First-principles data

Co4CuSm [P-6m2, No. 187] | DFT-r2SCAN | unit cell volume: 84.12 Å³ | number of atoms in the cell: 6
Co9Fe [P-6m2, No. 187] | SevenNet-0 (machine-learned potential) | conventional cell volume: 108.5 Å³ | number of atoms in the cell: 10
Hf2Si [I4/mcm, No. 140] | DFT-r2SCAN | volume of the conventional unit cell (12 atoms): 221.6 Å³
AgCuO4Rh [Imma, No. 74] | r2SCAN+U | unit cell volume: 335.2 Å³ | number of formula units Z: 4
NSbTi2 [R3m, No. 160] | DFT-HSE06 | unit cell volume (hexagonal axes): 170.6 Å³ | number of formula units Z: 3
C3FeO3S [P-1, No. 2] | r2SCAN+rVV10 | volume of the conventional unit cell (32 atoms): 509.4 Å³
C2N2NbTi5 [C2, No. 5] | DFT-PBEsol | cell volume: 229.7 Å³ | number of atoms in the cell: 20
Li2SnS2O [P1] | DFT-PBEsol | volume of the unit cell: 214.8 Å³ | number of atoms in the cell: 12 | volume per atom: 17.90 Å³
NbRh2Zn [P4/mmm, No. 123] | HISS | cell volume V: 57.48 Å³ | number of formula units Z: 1
BiS3Sb [R3m, No. 160] | PBE+D3 | unit cell volume (hexagonal axes): 378.3 Å³ | number of formula units Z: 3
Ba2Cl2Te [P-3m1, No. 164] | DFT-PBEsol | volume of the conventional unit cell (5 atoms): 177.8 Å³ | volume per atom: 35.56 Å³
Ba2Nb2O5 [P4/nmm, No. 129] | DFT-r2SCAN | volume of the conventional unit cell: 551.2 Å³ | number of formula units Z: 4 | volume per atom: 15.31 Å³
Cs2Al[B(OH)4](OH)4 [P42/n] | DFT-r2SCAN | cell volume V: 476.4 Å³ | number of formula units Z: 2 | volume per atom: 11.91 Å³
Ag2Mg3W5 [P4/nmm, No. 129] | DFT-r2SCAN | conventional cell volume (Z = 8): 1388 Å³
Ti2Pd9In [P4/mmm] | DFT-r2SCAN | cell volume: 181.9 Å³ | number of atoms in the cell: 12 | volume per atom: 15.16 Å³
AlTa5C6 [P-3m1] | PET-OMat-S (machine-learned potential) | unit cell volume (12 atoms): 132.4 Å³